DFT results

Compound & Space group & Functional & Unit cell volume (hexagonal axes) [Å³] & Number of atoms in the cell \\
\hline
PbBi2SnO6 & R3 & HSE06 hybrid DFT & 484.6 & 30 \\